Within DFT-HSE06, K2NaAuF6 (Fm-3m) is found to have a unit cell volume (40 atoms) of 647.7 Å³.
HgZn3TeSe3 (Cm) was studied in Stillinger-Weber (force field), where its unit-cell volume equals 407.0 Å³ and its number of formula units Z equals 2.
Within PET-OMat-S (machine-learned potential), ZrCrCSi (R3m) is found to have a unit-cell volume (hexagonal axes) of 162.7 Å³, a number of atoms in the cell of 12 and a volume per atom of 13.56 Å³.
Within DFT-HSE06, monoclinic C1 In3 N3 Si1 (Pm) is found to have a unit cell volume of 110.6 Å³ and a number of atoms in the cell of 8.
tetragonal Co1 La4 (I4<sub>1</sub>/amd) was studied in DFT-r2SCAN, where its volume of the conventional unit cell (20 atoms) equals 658.0 Å³ and its volume per atom equals 32.90 Å³.
trigonal O6 Se2 Ti1 (P-3) was studied in DFT-r2SCAN, where its cell volume (Z = 1) equals 133.0 Å³.
Within PET-OMat-S+D3(BJ) (machine-learned potential), trigonal Ga1 In1 S1 Se1 (P3m1) is found to have a volume of the conventional unit cell (8 atoms) of 202.9 Å³.
tetragonal Li1 O2 Rb1 Zn1 (I-4m2) was studied in PET-OMAD-S+D3(BJ) (machine-learned potential), where its unit cell volume (Z = 2) equals 131.8 Å³.